Calculated properties

r²SCAN with HSE06 band edges gives the Cd vacancy (VCd) in CdCuAgSiS<sub>4</sub> (I-4, tetragonal) (growth conditions giving the lowest defect formation energy) (remark: further charges may be stable) an E<sub>form</sub> (E<sub>F</sub> at midgap) of 0.89 eV.
r²SCAN+rVV10 with HSE06 band edges gives the As vacancy (VAs) in Al<sub>3</sub>Ba<sub>3</sub>As<sub>5</sub> (R-3c, rhombohedral) (Wyckoff site 18e at 0.63, 0, 0.25, growth conditions giving the lowest defect formation energy) (remark: further charges may be stable) an E<sub>form</sub> (E<sub>F</sub> at midgap) of 1.41 eV.
r²SCAN+rVV10 with HSE06 band edges predicts that the Ga vacancy (VGa) in β-gallium selenide (growth conditions giving the lowest defect formation energy) (remark: further charges may be stable) has an E<sub>form</sub> (E<sub>F</sub> at midgap) of 1.55 eV.
r²SCAN+rVV10 with HSE06 band edges gives the Se vacancy (VSe) in ordered ZnTe<sub>0.5</sub>Se<sub>0.5</sub> (Cm, monoclinic) (Wyckoff 2a (0.93, 0, 0.29), at the chemical potential limit that most favors the defect) an E<sub>form</sub> (E<sub>F</sub> at midgap) of 2.16 eV.
r²SCAN+rVV10 with HSE06 band edges predicts that substitutional Li on the Sr site (LiSr) in ScSr<sub>3</sub>P<sub>3</sub> (P2<sub>1</sub>/c, monoclinic) (Wyckoff site 4e at 0.31, 0.74, 0.79, growth conditions giving the lowest defect formation energy) has an E<sub>form</sub> (E<sub>F</sub> at midgap) of 1.40 eV.
r²SCAN with HSE06 band edges predicts that an Ar interstitial defect (Ar<sub>i</sub>) in anatase (titanium dioxide) (growth conditions giving the lowest defect formation energy) has an E<sub>form</sub> (E<sub>F</sub> at midgap) of 5.85 eV.
r²SCAN with HSE06 band edges predicts that P on Ge's site in chalcopyrite ZnGeP2 (I-42d) (in the growth that favours it most) has an E<sub>form</sub> (E<sub>F</sub> at midgap) of 0.85 eV.
r²SCAN+rVV10 with HSE06 band edges predicts that a H interstitial defect (H<sub>i</sub>) in AlCdCuTe<sub>3</sub> (Cm, monoclinic) (growth conditions giving the lowest defect formation energy) has an E<sub>form</sub> (E<sub>F</sub> at midgap) of 1.34 eV.
r²SCAN with HSE06 band edges gives substitutional Al on the Hf site (AlHf) in HfScCuS<sub>4</sub> (Imma, orthorhombic) (growth conditions giving the lowest defect formation energy) an E<sub>form</sub> (E<sub>F</sub> at midgap) of 0.62 eV.
r²SCAN with HSE06 band edges gives substitutional Be on the B site (BeB) in Ba<sub>2</sub>CaB<sub>2</sub>O<sub>6</sub> (C2/m, monoclinic) (growth conditions giving the lowest defect formation energy) (remark: further charges may be stable) an E<sub>form</sub> (E<sub>F</sub> at midgap) of -0.44 eV.
r²SCAN+rVV10 with HSE06 band edges predicts that substitutional W on the Mo site (WMo) in 3R-molybdenum disulfide (R3m, rhombohedral) (growth conditions giving the lowest defect formation energy) (remark: further charges may be stable) has an E<sub>form</sub> (E<sub>F</sub> at midgap) of 0.03 eV.
r²SCAN with HSE06 band edges predicts that substitutional B on the Sn site (BSn) in cubic magnesium stannide (growth conditions giving the lowest defect formation energy) has an E<sub>form</sub> (E<sub>F</sub> at midgap) of 1.67 eV.
r²SCAN with HSE06 band edges gives P vacancy in beta-RuP4 (P-1) (site 2i at 0.27 0.43 0.45, in the growth that favours it most) (remark: further charges may be stable) an E<sub>form</sub> (E<sub>F</sub> at midgap) of 3.05 eV.
r²SCAN with HSE06 band edges predicts that substitutional Cl on the O site (ClO) in BaZn<sub>2</sub>P<sub>2</sub>O<sub>8</sub> (P2<sub>1</sub>/c, monoclinic) (Wyckoff site 4e at 0.44, 0.65, 0.62, growth conditions giving the lowest defect formation energy) has an E<sub>form</sub> (E<sub>F</sub> at midgap) of 1.44 eV.
r²SCAN with HSE06 band edges predicts that substitutional N on the O site (NO) in cation-ordered rock-salt lithium orthoniobate (8c position, (x, y, z) = (0.11, 0.11, 0.11), growth chemical potentials minimizing the defect's E<sub>form</sub>) (remark: further charges may be stable) has an E<sub>form</sub> (E<sub>F</sub> at midgap) of 1.66 eV.
r²SCAN+rVV10 with HSE06 band edges predicts that substitutional Se on the S site (SeS) in Nb<sub>2</sub>PS<sub>10</sub> (P2<sub>1</sub>2<sub>1</sub>2, orthorhombic) (4c position, (x, y, z) = (0.17, 0.11, 0.6), growth chemical potentials minimizing the defect's E<sub>form</sub>) has an E<sub>form</sub> (E<sub>F</sub> at midgap) of 0.17 eV.
r²SCAN with HSE06 band edges predicts that substitutional N on the O site (NO) in Sr<sub>2</sub>ZnSi<sub>2</sub>O<sub>7</sub> (strontium zinc silicate) (P-42<sub>1</sub>m, tetragonal) (2c position, (x, y, z) = (0, 0.5, 0.84), growth chemical potentials minimizing the defect's E<sub>form</sub>) (remark: further charges may be stable) has an E<sub>form</sub> (E<sub>F</sub> at midgap) of 1.97 eV.
r²SCAN with HSE06 band edges predicts that a Mg-on-Zn antisite defect (MgZn) in ZnMgSeS (P3m1, trigonal) (growth conditions giving the lowest defect formation energy) (remark: Its formation energy is below zero at every Fermi level, so either the crystal takes up this defect in bulk, or a competing phase that would limit it isn't listed) has an E<sub>form</sub> (E<sub>F</sub> at midgap) of -0.27 eV.
r²SCAN with HSE06 band edges predicts that substitutional Al on the Si site (AlSi) in zircon-type ZrSiO<sub>4</sub> (growth conditions giving the lowest defect formation energy) (remark: further charges may be stable) has an E<sub>form</sub> (E<sub>F</sub> at midgap) of 0.07 eV.
r²SCAN with HSE06 band edges predicts that the C vacancy (VC) in Sc<sub>4</sub>C<sub>3</sub> (I-43d, cubic) (growth conditions giving the lowest defect formation energy) (remark: further charges may be stable) has an E<sub>form</sub> (E<sub>F</sub> at midgap) of 1.36 eV.
r²SCAN+rVV10 with HSE06 band edges predicts that substitutional F on the S site (FS) in In<sub>2</sub>Cu<sub>2</sub>Te<sub>3</sub>S (C2, monoclinic) (growth conditions giving the lowest defect formation energy) (remark: further charges may be stable) has an E<sub>form</sub> (E<sub>F</sub> at midgap) of 1.58 eV.
r²SCAN with HSE06 band edges gives a Ru interstitial defect (Ru<sub>i</sub>) in tetragonal lead titanate (growth conditions giving the lowest defect formation energy) (remark: further charges may be stable) an E<sub>form</sub> (E<sub>F</sub> at midgap) of 3.02 eV.
r²SCAN with HSE06 band edges predicts that substitutional S on the O site (SO) in RbMoO<sub>3</sub>(IO<sub>3</sub>) (rubidium molybdenyl iodate) (Pna2<sub>1</sub>, orthorhombic) (4a site (0.22, 0.39, 0.68), in equilibrium with the host's decomposition products) (remark: further charges may be stable) has an E<sub>form</sub> (E<sub>F</sub> at midgap) of 8.59 eV.
r²SCAN with HSE06 band edges gives substitutional O on the S site (OS) in Mo<sub>3</sub>MgS<sub>4</sub> (P-1, triclinic) (most favourable growth environment for this defect, position 2i, (x, y, z) = (0.4, 0.21, 0.14)) an E<sub>form</sub> (E<sub>F</sub> at midgap) of 1.20 eV.
r²SCAN with HSE06 band edges gives substitutional Li on the Hg site (LiHg) in stannite HgCu<sub>2</sub>GeS<sub>4</sub> (I-42m, tetragonal) (growth conditions giving the lowest defect formation energy) an E<sub>form</sub> (E<sub>F</sub> at midgap) of 0.19 eV.
r²SCAN with HSE06 band edges gives an O self-interstitial (O<sub>i</sub>) in CaGaO<sub>4</sub>B (Ccc2, orthorhombic) (growth conditions giving the lowest defect formation energy) an E<sub>form</sub> (E<sub>F</sub> at midgap) of 2.68 eV.
r²SCAN with HSE06 band edges gives substitutional Zr on the Sc site (ZrSc) in monoclinic ScSr<sub>2</sub>SbO<sub>6</sub> (growth conditions giving the lowest defect formation energy) an E<sub>form</sub> (E<sub>F</sub> at midgap) of -0.41 eV.
r²SCAN with HSE06 band edges predicts that substitutional C on the Sb site (CSb) in AlPd<sub>2</sub>Ti<sub>2</sub>Sb (I-42d, tetragonal) (growth conditions giving the lowest defect formation energy) has an E<sub>form</sub> (E<sub>F</sub> at midgap) of 6.33 eV.
r²SCAN+rVV10 with HSE06 band edges gives a S self-interstitial (S<sub>i</sub>) in HgLiCsS<sub>2</sub> (Cmme, orthorhombic) (growth conditions giving the lowest defect formation energy) an E<sub>form</sub> (E<sub>F</sub> at midgap) of 0.97 eV.
r²SCAN+rVV10 with HSE06 band edges predicts that a Si self-interstitial (Si<sub>i</sub>) in Tl<sub>2</sub>SiS<sub>3</sub> (P-1, triclinic) (growth conditions giving the lowest defect formation energy) (remark: further charges may be stable) has an E<sub>form</sub> (E<sub>F</sub> at midgap) of 2.35 eV.
r²SCAN with HSE06 band edges predicts that substitutional S on the N site (SN) in γ-germanium nitride (assuming phase equilibrium with the bulk decomposition products) (remark: further charges may be stable) has an E<sub>form</sub> (E<sub>F</sub> at midgap) of 2.72 eV.
r²SCAN with HSE06 band edges gives substitutional Al on the Sn site (AlSn) in SnHgCu<sub>2</sub>SeS<sub>3</sub> (Cm, monoclinic) (growth conditions giving the lowest defect formation energy) an E<sub>form</sub> (E<sub>F</sub> at midgap) of 0.65 eV.